Calculated properties

Na<sub>3</sub>LiNp<sub>2</sub>O<sub>6</sub> (No. 12) | r2SCAN+U | unit-cell volume 329.5 Å³ | number of formula units Z 2